Computed values

Q: What does vdW-DF3-opt2 give for tetragonal MnSn2 (manganese distannide) [I4/mcm]?
A: The cell volume V (Z = 4) is 233.0 Å³ and the volume per atom is 19.42 Å³.

Task: estimate the rev-vdW-DF2 result for rhombohedral GeSb2Se2Te2 [R3m].
Answer: unit cell volume (hexagonal axes, 21 atoms) 581.2 Å³